First-principles data

tetragonal Cu₃FeCr₈Se₁₆ (P-4m2, no. 115) by DFT (r2SCAN) → iron site moment -3.48 Bohr magnetons
monoclinic Zr₄TaS₁₀ (C2/m, no. 12), sheet, 1 ML by rVV10 → vacuum work function 5.44 eV
trigonal CaZn₂P₂(0001) with a cubic chromium(111) overlayer by r2SCAN+rVV10 (remark: this method failed a lab check: work of separation) → work of separation (WoS) 2.62 J m-2
Pd3As2S8 (P-3m1) by hybrid DFT (HSE06) → calculated E_gap 2.08 eV